DFT results

When Ti6Pd5Pt (#71) is calculated with r2SCAN, the d ln μ/d ln V of the magnetic moment μ is 0.91 and the B is 171 GPa.

We ran r2SCAN on Ru2TaSn (I4/mmm) and found that its d ln μ/d ln V of the magnetic moment μ is 1.91 and its B is 235 GPa.

We ran r2SCAN on VFeGa (#107) and found that its d ln μ/d ln V of the magnetic moment μ is 3.28 and its B is 127 GPa.

We ran r2SCAN on Ba8Mg2Au (#12) and found that its d ln μ/d ln V of the magnetic moment μ is 0.77 and its B is 12.7 GPa.

We ran r2SCAN on Fe3Rh4Zn (#47) and found that its d ln μ/d ln V of the magnetic moment μ is 0.27 and its B is 211 GPa.

We ran r2SCAN on γ-Co2Zn11 and found that its d ln μ/d ln V of the magnetic moment μ is 3.08 and its B is 112 GPa.

When Co4NiIn5 (#123) is calculated with r2SCAN, the d ln μ/d ln V of the magnetic moment μ is 2.26 and the B is 118 GPa.

We ran r2SCAN on Fe4Ni3 (P-1) and found that its d ln μ/d ln V of the magnetic moment μ is 0.52.

When HfTiAg (#129) is calculated with r2SCAN, the d ln μ/d ln V of the magnetic moment μ is 9.71 and the B is 118 GPa.

When Mn2Pd6Sb (#12) is calculated with r2SCAN, the d ln μ/d ln V of the magnetic moment μ is 0.28 and the B is 144 GPa.

When ScCrO4 (#70) is calculated with r²SCAN+U, the d ln μ/d ln V of the magnetic moment μ is 0.57 and the B is 156 GPa.

We ran r2SCAN on MnPd5Sb (#123) and found that its d ln μ/d ln V of the magnetic moment μ is 0.19 and its B is 148 GPa.

We ran r2SCAN on ThCr2Si2-type PrCo2Si2 (#139) (remark: 4f moments left out) and found that its d ln μ/d ln V of the magnetic moment μ is 3.79 and its B is 122 GPa.

When Gd2Re3B6 (#15) is calculated with r2SCAN, the d ln μ/d ln V of the magnetic moment μ is 0.04 and the B is 230 GPa.

When Ca2AgCoF8 (Cmmm) is calculated with r²SCAN+U, the d ln μ/d ln V of the magnetic moment μ is -0.03 and the B is 72.6 GPa.

When Ca3La2Y2 (#65) is calculated with r2SCAN, the d ln μ/d ln V of the magnetic moment μ is 1.62 and the B is 24.1 GPa.

When La12Cr5C15 (#189) is calculated with r2SCAN, the d ln μ/d ln V of the magnetic moment μ is 3.60 and the B is 100 GPa.

We ran r2SCAN on NbMnIr2 (#123) and found that its d ln μ/d ln V of the magnetic moment μ is 1.52 and its B is 219 GPa.